DFT results

Formula	Symmetry	Case	Method	Result	lab value
LiMnVF6	#150	evaluated at temperature T = 300 K	r2SCAN+U	a-axis κ_ph within one 100 nm crystallite 2.5 W m⁻¹ K⁻¹; single-grain lattice thermal conductivity κ_l (b axis, 100 nm grain) 2.5 W m⁻¹ K⁻¹; intragranular κ_lat along the c axis (grain size 100 nm) 3.1 W m⁻¹ K⁻¹	-
Bi12GeO20	I23	-	PBE+D3	unit-cell edge length a 10.178 Å	a = 10.14 Å (single crystal)
La2RuIn3	P63/mmc	-	r2SCAN	volume-normalized absorption cross section of a small nanosphere in water (400–700 nm) 13 μm²/μm³; volume-normalized absorption cross section of a small nanosphere in water (700–1350 nm) 4.5 μm²/μm³	-
Zr4NiCo	I422	-	HSE06	D(E) averaged from about 0.4 eV below to about 0.4 eV above E_F 0.814 states/eV per atom; maximum zone-centre phonon frequency ω_max of the modelled cell 203.7 cm⁻¹	-